First-principles data

formula & symmetry & system & theory & remark & result \\
\hline
MgPdZn$_2$Ga & #63 & - & r2SCAN & - & occupation n_4d per Pd atom 9.5; band center ε_4d − E$_F$ of occupied Pd states -3.99 eV; occupation n_3d per Zn atom 10; band center ε_3d − E$_F$ of occupied Zn states -7.78 eV; occupation n_4s per Ga atom 1.5; band center ε_4s − E$_F$ of occupied Ga states -6.68 eV \\
monoclinic FrLiSO3·2H2O & Cm & - & r2SCAN & - & hole mass parallel to the c-axis 1.9 m0; m$_h$* normal to the bc plane 30 m0 \\
Hf$_6$N & #162 & - & PBEsol & - & modulus of rigidity 70 GPa; modulus of elasticity 178 GPa \\
Ca$_3$SnTe$_4$ & #123 & - & r²SCAN+SOC & The undoped crystal's own electrons and holes change the coefficient by 10 μV/K or more up to 10¹⁸ per cm³ at 900 K, and the second set's often at heavier doping and lower temperature too. Those values hang on the gap, and on giving electrons and holes the same relaxation time. r2SCAN usually makes a gap too narrow. HSE06 gives these bands a gap of 0.86 eV & S (undoped, 600 K) 91 μV K⁻¹; S (undoped, 900 K) 37 μV K⁻¹ \\
Y$_3$Ni$_2$Ir$_7$ & #166 & - & r2SCAN & - & (ρλ)_max (worst transport axis) 17.6 ×10⁻¹⁶ Ω m² \\
bismuth diselenide (BiSe$_2$) & #12 & carriers: holes & HSE06 & - & hole effective mass along the lightest direction (HSE06, no SOC) 0.19 m0; maximum directional hole effective mass (HSE06, without spin–orbit coupling) 1.97 m0; assured hole DOS mass m$_{dh}$ calculated with the HSE06 hybrid functional neglecting spin–orbit coupling 0.63 m0; p-type Fermi surface complexity factor calculated with HSE06 neglecting spin–orbit interaction 3.2; assured HSE06 complexity factor for holes without spin-orbit coupling 3.2; minimum vertical separation between the two highest valence bands near the VBM (HSE06 without SOC) 0.13 eV \\
melilite-type Ba$_2$MnSi$_2$O$_7$ & - & at T = 300 K & r²SCAN+U & - & phonon thermal conductivity along the a axis 2.7 W m⁻¹ K⁻¹; lattice thermal conductivity κ$_l$ in the b direction 2.7 W m⁻¹ K⁻¹; lattice part of the thermal conductivity along c 2.1 W m⁻¹ K⁻¹ \\
Ni$_2$SiSe$_4$ & #227 & - & TPSS & doubtful: it includes the strain energy of another functional's geometry & E$_f$ -0.20 eV atom⁻¹ \\
AgZnInSe3 & C2221 & neutral Zn vacancy, Zn-rich & r2SCAN & - & defect formation enthalpy ΔH$_f$ 2.90 eV \\
H3O2 & C2/c & - & HSE06 with spin-orbit coupling & - & HSE06 spin-splitting energy ΔE at the CBM 0.000 meV; bandgap calculated using HSE06 with SOC 6.24 eV; HSE06 spin splitting at the valence band maximum 0.000 meV; linear spin-splitting coefficient at the valence band maximum (HSE06) 0.00 eV Å; coefficient of the k-linear term in the conduction-band-edge spin splitting calculated with HSE06 0.00 eV Å; E$_g$^dir − E$_g$ (HSE06+SOC) 0.27 eV \\
K$_2$PuBr$_2$Cl$_4$ & #12 & - & r²SCAN+rVV10 & - & hull distance 9 meV/atom; cohesive energy of the solid 3.63 eV atom⁻¹; ρ 3.73 g cm⁻³; formation energy per atom including spin-orbit coupling -2.118 eV atom⁻¹ \\
3R-tungsten disulphide & #160 & missing W atom, at the allowed chemical potentials that minimize its formation energy & r²SCAN+rVV10 with HSE06 band edges & further charges may be stable & defect formation energy with E$_F$ halfway between the VBM and CBM 3.51 eV \\